First-principles data

K3Ho3ZrSe8 (R-3m) by r2SCAN+rVV10 => effective mass of electrons in the (001) plane 0.64 m₀, electron effective mass me* along the c direction 1.8 m₀
Fe3Al2Si3 (P-1), In_Si defect, site 2i at 0.46 0.59 0.65, in the growth that favours it most by r2SCAN with HSE06 band edges (remark: further charges may be stable) => formation energy ΔEf with the Fermi level at the center of the bandgap 1.44 eV